{"compound": "RbKCdS₂", "space_group": "I-4m2", "method": "TASK", "computed minimum direct band gap [eV]": 2.377}
{"compound": "Dy2OsB6", "space_group": "Pbam", "method": "DFT (r2SCAN)", "450 nm reflectance [%]": 45, "550 nm reflectance [%]": 44, "633 nm reflectance [%]": 44, "650 nm reflectance [%]": 44}
{"compound": "orthorhombic As₂O₅", "method": "DFT (r2SCAN)", "elastic constant C11 [GPa]": 222, "elastic constant C12 [GPa]": 77.5, "elastic constant C13 [GPa]": 75.1, "elastic constant C22 [GPa]": 89.5, "elastic constant C23 [GPa]": 90.1, "elastic constant C33 [GPa]": 150}
{"compound": "Cu₂BeGeS₄", "space_group": "I-42m", "system": "(0 0 1) surface, top layer a half-occupied layer of Cu, then 2 S, from the bulk band edges", "method": "DFT (r2SCAN)", "surface electron affinity (EA) [eV]": 3.8}
{"compound": "Ca4LaIn5", "space_group": "P4/mmm", "method": "DFT (r2SCAN)", "ε″ (interband, 0.5 eV)": 44, "ε″ (interband, 0.75 eV)": 21, "ε″ (interband, 1 eV)": 22, "ε″ (interband, 1.25 eV)": 22, "ε″ (interband, 1.5 eV)": 25, "ε″ (interband, 2 eV)": 16}
{"compound": "MgZnNi₃O₈", "space_group": "R-3m", "method": "r²SCAN+U", "volume per atom [A^3/atom]": 11}
{"compound": "Si₃Ge₂Sn", "space_group": "I-4m2", "system": "at 1 GPa", "method": "hybrid DFT (HSE06)", "computed electronic band gap [eV]": 0.7}
{"compound": "SrMgCu₂", "space_group": "R-3m", "method": "DFT (r2SCAN)", "shortest Mg–Cu distance [Å]": 2.60, "shortest Sr–Cu distance [Å]": 3.03}